r2SCAN predicts that hexagonal Mn2Rh3Ge (No. 194) (remark: not the ground state) has a cell volume (Z = 2) of 181.4 Å³.